| crystal | space group | system | functional | remark | result |
|---|---|---|---|---|---|
| V2W3CN4 | #156 | - | PET-OMat-S (machine-learned potential) | without LO-TO splitting | highest zone-center phonon frequency 673 cm-1 |
| ScPdSi(001) surface | #62 | Sc-terminated, with Si beneath | r²SCAN | - | work function 3.34 eV |
| Hf0.7Lu0.3O0.74N0.74 glass | - | - | r2SCAN+rVV10 | a learned potential made the glass | density 10.02 g/cm³; Young's modulus 151 GPa; mean coordination of the cations 5.77; mean bond length 2.176 Å; formation energy -2.70 eV/atom |
| CoNiAgCu | Pmm2 | +1% uniaxial strain along [001], other dimensions held | DFT-LDA | - | orbital moment of the most magnetic element 0.114 μB; energy relative to the unstrained cell 1.031 meV/atom; uniaxial stress, positive in tension 2.734 GPa |